First-principles data

AMSET without the carriers' screening of phonons (r²SCAN's bands fitted to HSE06's, with spin-orbit coupling) gives Sr3GeBr2 (space group Immm) an AMSET hole drift mobility at T = 600 K of 9 cm²/Vs, a p-type PF_max (AMSET, 600 K) of 5.3 μW/(cm K²), a S (AMSET, p = 10¹⁹ cm⁻³, T = 600 K) of 366 μV K⁻¹, a figure of merit zT at 600 K and optimal hole doping, using an assumed value of κ_l of 0.22, an AMSET hole mobility along the second-best axis at 600 K of 2 cm²/Vs and an inverse hole lifetime due to polar phonons in the impurity-free crystal at 600 K of 332.8 per ps.